DFT results

PBEsol predicts that TiFe6Ge4Si2 [P6/mmm] (remark: doubtful) has a unit-cell volume of 160.7 Å³, a number of formula units Z of 1 and a volume per atom of 12.36 Å³.
PET-OMat-S (machine-learned potential) predicts that Ta5Mn4Fe [P4/mmm, tetragonal] has a unit cell volume of 143.4 Å³ and a number of formula units Z of 1.
r2SCAN+rVV10 gives Cd2Pb2As3P [C2] a conventional cell volume of 460.3 Å³ and a number of atoms in the cell of 16.
PBEsol predicts that LiCaPdAgSb2 [R3m, rhombohedral] has a cell volume V (hexagonal axes, 18 atoms) of 403.9 Å³.
PBE gives B2 RuAl [Pm-3m] a volume of the conventional unit cell of 27.25 Å³, a number of formula units Z of 1 and a volume per atom of 13.62 Å³.
r2SCAN gives Cs2Pd3Hg4Pb [R-3m, rhombohedral] a cell volume V (hexagonal axes, Z = 3) of 885.0 Å³.
MACE-MPA-0 (machine-learned potential) predicts that YCuTe2O8 [P-1, triclinic] (remark: doubtful: it relaxed to a cell whose proportions differ from the given one's by over 8%) has a volume of the conventional unit cell of 162.2 Å³ and a number of atoms in the cell of 12.
r2SCAN predicts that Cs3CaH5 [P4/mmm, tetragonal] has a cell volume V of 229.3 Å³ and a number of formula units Z of 1.
r2SCAN+rVV10 predicts that ordered RbMgAs0.5P0.5 [Amm2, orthorhombic] has a volume of the unit cell (12 atoms) of 342.5 Å³.
HSE06 predicts that ordered RbAl3GeSb1.5As0.5 [Pm, monoclinic] has a conventional cell volume (14 atoms) of 402.5 Å³ and a volume per atom of 28.75 Å³.
r2SCAN gives ZrPtSi [F-43m, cubic] a volume of the conventional unit cell (12 atoms) of 227.9 Å³.
BEEF-vdW gives LiClF [I4/mmm, tetragonal] a unit cell volume (Z = 4) of 195.7 Å³.
r2SCAN gives Lu3TlC [Pm-3m, cubic] a volume of the unit cell of 107.9 Å³ and a number of formula units Z of 1.
r2SCAN predicts that KAgPd2F6 [Pmn21, orthorhombic] has a unit cell volume of 291.2 Å³, a number of atoms in the cell of 20 and a volume per atom of 14.56 Å³.
HSE06+D3 predicts that AuGaSe2 [Ibam, orthorhombic] has a volume of the unit cell of 375.3 Å³, a number of atoms in the cell of 16 and a volume per atom of 23.45 Å³.
r2SCAN predicts that La2Si3O9 [P63/m, hexagonal] has a volume of the conventional unit cell of 405.2 Å³ and a number of formula units Z of 2.
r2SCAN gives AlNbO4 [Pnc2] a cell volume V of 121.1 Å³ and a number of formula units Z of 2.
r2SCAN predicts that CaPb2TeO6 [R-3, rhombohedral] has a conventional cell volume (hexagonal axes) of 431.1 Å³ and a number of formula units Z of 3.
AM05 gives CdIn4Sb4S [R3m] a cell volume (hexagonal axes, Z = 3) of 997.9 Å³.
r2SCAN predicts that HfPdSi [F-43m, cubic] has a unit cell volume of 221.0 Å³ and a number of formula units Z of 4.
PBE predicts that In2CO [R-3m, rhombohedral] has a unit-cell volume (hexagonal axes, 12 atoms) of 168.2 Å³.
r2SCAN+U gives Fr3CeF6 [C2/m, monoclinic] a unit cell volume (20 atoms) of 530.4 Å³.
MACE-MPA-0 (machine-learned potential) gives M'-LuTaO4 [P2/c] (remark: doubtful: it relaxed to a cell whose proportions differ from the given one's by over 8%) a unit-cell volume of 151.5 Å³ and a number of formula units Z of 2.
r2SCAN+rVV10 gives C17H14N2O3 [P-1, triclinic] a unit-cell volume (72 atoms) of 650.9 Å³.
PBEsol predicts that MoCu3 [P-6m2, hexagonal] has a unit cell volume of 50.50 Å³, a number of atoms in the cell of 4 and a volume per atom of 12.62 Å³.
PET-OMAD-S (machine-learned potential) gives NaCuSc2Te4 [P4/mmm] a unit cell volume of 197.4 Å³, a number of atoms in the cell of 8 and a volume per atom of 24.68 Å³.
PBE predicts that WGe [Pmma, orthorhombic] has a volume of the conventional unit cell (4 atoms) of 61.99 Å³ and a volume per atom of 15.50 Å³.
PBEsol gives C15 CaIr2 [Fd-3m] a volume of the conventional unit cell (24 atoms) of 419.4 Å³.
LDA predicts that CuAlBr4 [C2/m, monoclinic] has a volume of the unit cell of 278.8 Å³, a number of atoms in the cell of 12 and a volume per atom of 23.24 Å³.
PBEsol predicts that HoCoSi [Pnma, orthorhombic] has a unit cell volume (12 atoms) of 188.4 Å³.
r2SCAN gives PrAl2Si2 [P-3m1, trigonal] a unit cell volume of 106.6 Å³, a number of atoms in the cell of 5 and a volume per atom of 21.32 Å³.
r2SCAN+rVV10 predicts that ZnGaSe2 [Pm] has a conventional cell volume of 377.9 Å³ and a number of formula units Z of 4.